According to GGA-PBEsol, Mn3Cu3Se8 (space group R-3m) (spins parallel) has a max. atomic spin moment m_s of 2.591 μB, a near-Fermi-level density of states (DOS, window half-width ≈ 0.4 eV) of 0.579 states/eV per atom and a near-E_F spin polarization of -10.41 %.

At the TM level, RhPbF6 (space group R-3m) (remark: doubtful: it includes the strain energy of another functional's geometry) shows a ΔH_f of -1.94 eV atom⁻¹.

According to r²SCAN, MgNi7Sb2 (space group I4/mmm) has an unscreened plasma frequency of 4.19 eV, a root-mean-square Fermi velocity of 3.47 ×10⁵ m/s, a bulk resistivity × electron mean free path of 12.1 ×10⁻¹⁶ Ω m², a minimum plasma frequency of 4.15 eV, a largest intraband plasma frequency of 4.27 eV and a ρλ product along the best axis of 11.7 ×10⁻¹⁶ Ω m².

At the GGA-PBEsol level, chalcopyrite SnCdP2 (space group I-42d) (strained +2.25% in shear between [001] and [100]) shows a frequency of the lowest Γ-point optical mode (negative values denote imaginary frequencies) of 56.10 1/cm.